We ran G0W0@HSE06 on GaCrF6 in No. 148 and found that its smallest direct QP gap between same-spin bands from one-shot GW on HSE06 is 7.65 eV, its HSE06+G0W0 band gap is 7.65 eV and its valence band edge spin splitting (HSE06+G0W0) is 2.64 eV.